DFT results

According to DFT (r2SCAN), CaPt3P [I4mm, no. 107] has a nearest neighbours (Pt–P) of 2.21 Å and a nearest neighbours (Ca–Pt) of 2.96 Å. At the r²SCAN+rVV10 level, Tl3AsSe3 [R3m] shows a field gradient Vzz (Tl) of -9.42 ×10²¹ V/m², a field gradient's asymmetry (Tl) of 0.54, a field gradient Vzz (As) of -15.4 ×10²¹ V/m², a field gradient's asymmetry (As) of 0.00, a quadrupole coupling size (As) of 115 MHz and a highest NQR line (As) of 57.7 MHz. At the DFT (r2SCAN) level, CaCuZn [Pnma] shows a states at the Fermi level of 0.54 per eV per atom. At the DFT (r2SCAN) level, NbPd9Sn2 [P4/mmm, no. 123] shows an electrons per atom (filled shells, Nb 4d) of 3.9, a band centre from the Fermi level (filled shells, Nb 4d) of -3.67 eV, an electrons per atom (filled shells, Pd 4d) of 9.3, a band centre from the Fermi level (filled shells, Pd 4d) of -3.43 eV, an electrons per atom (filled shells, Sn 5s) of 1.4 and a band centre from the Fermi level (filled shells, Sn 5s) of -8.07 eV. According to DFT (r2SCAN), CaZn4Sn3 [P4/mmm, no. 123] has a states at the Fermi level per eV per atom of its element (Ca 3d) of 0.20, a states at the Fermi level per eV per atom of its element (Zn 3d) of 0.011, a states at the Fermi level per eV per atom of its element (Sn 5s) of 0.036 and a states at the Fermi level per eV per atom of its element (Sn 5p) of 0.45. At the DFT (PBEsol) level, TaWRu4Ag2 [C2/m, no. 12] shows an elastic Debye temperature of 414.6 K. According to DFT (r2SCAN), Ni2InGa5 [Immm, no. 71] has a unscreened plasma energy of free electrons of 5.91 eV, a least unscreened plasma energy over polarisations of 4.29 eV, a lowest plasmon of 14.47 eV, a plasmonic quality −ε1/ε2 at 633 nm of 0.28, a sunlight absorbed by an opaque piece of 32 % and a daylight through a 10 nm film of 17 %. According to DFT (r2SCAN), YPt2O4 [I41/a, no. 88] has an interband ε2 (0.5 eV) of 6.9, an interband ε2 (0.75 eV) of 3.0, an interband ε2 (1 eV) of 1.7, an interband ε2 (1.25 eV) of 1.9, an interband ε2 (1.5 eV) of 2.0 and an interband ε2 (2 eV) of 1.6. According to r²SCAN + SOC, electrons in A-type Pr2O3 has a Seebeck coefficient at 900 K (doping 1e+18 per cm³) of -692 μV/K, a Seebeck coefficient at 900 K (doping 1e+19 per cm³) of -494 μV/K, a Seebeck coefficient at 900 K (doping 1e+20 per cm³) of -301 μV/K and a Seebeck coefficient at 900 K (doping 1e+21 per cm³) of -146 μV/K. At the DFT (r2SCAN) level, CuAlTe2 [P-4m2, no. 115] shows an electronic permittivity by r2SCAN of 8.51. At the PET-OMat-S (machine-learned potential) level, Li2PbGeSe2S2 [Fmm2, no. 42] shows a highest zone-centre vibration of the computed cell of 363.3 cm⁻¹ and an energy of mixing from Li2PbGeSe4 and Li2PbGeS4 in the I-42m structure of 5.683 meV/atom. According to r²SCAN+D3(BJ), Mo2SSe2Te [Cm] has an energy of formation of -0.70 eV per atom. According to DD-RSH-CAM with spin-orbit coupling, Mg5Ga6O14 [C2/m, no. 12] has a calculated excess of the least direct gap over the band gap by DD-RSH-CAM of 0.05 eV. At the DFT (r2SCAN) level, K3Zn2F7 [I4/mmm, no. 139] shows an electronic permittivity of 2.16, an ionic permittivity of 5.30, a refractive index of 1.47, a birefringence of 0.007, a reflectance below the gap of 0.036 and an electronic polarisability of 11.5 Å³ per formula unit. According to DFT (r2SCAN), Ca2ScIrO6 [P21/c] has a log moment slope with log volume of 0.07. At the r²SCANh level, Y3ScAl4O12 [Pm] shows a calculated smallest direct gap of 6.410 eV. At the DFT (r2SCAN) level, Sc2CoPt [Fm-3m, no. 225] shows a sizes of spin moments (with spin-orbit coupling, Co) of 1.58 μB, a sizes of spin moments (with spin-orbit coupling, Pt) of 0.15 μB and a net spin moment (with spin-orbit coupling) of 1.04 μB per formula unit. According to DFT (PBEsol), Si3C [R3m, no. 160] has a resistivity times mean free path, ρλ (in the basal plane) of 13.60 10⁻¹⁶ Ω m² and a resistivity times mean free path, ρλ (along c) of 17.05 10⁻¹⁶ Ω m². At the DFT (r2SCAN) level, Pd12CuZn3 [P4/mmm, no. 123] shows a reflectance (450 nm) of 61 %, a reflectance (550 nm) of 63 %, a reflectance (633 nm) of 65 % and a reflectance (650 nm) of 66 %. At the DFT (r2SCAN) level, NaPtNpO6 [P-31c, no. 163] shows a calculated least direct gap with spin-orbit coupling of 0.37 eV. According to DFT (r2SCAN), LaCo2SnN [Cmcm, no. 63] has a field gradient Vzz (La) of -8.84 ×10²¹ V/m², a field gradient's asymmetry (La) of 0.08, a quadrupole coupling size (La) of 44.0 MHz, a highest NQR line (La) of 9.43 MHz, a field gradient Vzz (Co) of 5.18 ×10²¹ V/m² and a field gradient's asymmetry (Co) of 0.01. According to DFT (r2SCAN), CaLa2N2 [Immm, no. 71] has a reflectance (450 nm) of 23 %, a reflectance (550 nm) of 16 %, a reflectance (633 nm) of 21 % and a reflectance (650 nm) of 24 %. According to DFT (r2SCAN), BaRhZnGa2 [P4/mmm] has a quadrupole coupling size (Ga) of 78.3 MHz and a highest NQR line (Ga) of 39.2 MHz. According to DFT (r2SCAN), Au2GeS3 [Cmc21, no. 36] (remark: signs depend on the cell's orientation) has a second-harmonic coefficient (d32) of -25.2 pm/V, a second-harmonic coefficient (d31) of -14.1 pm/V and a second-harmonic coefficient (d33) of -1.34 pm/V.